La4Sb2S3 (space group P-3m1, #164)
functional: rVV10
lowest optical-branch frequency at the BZ center (negative for an imaginary mode): 28.18 cm-1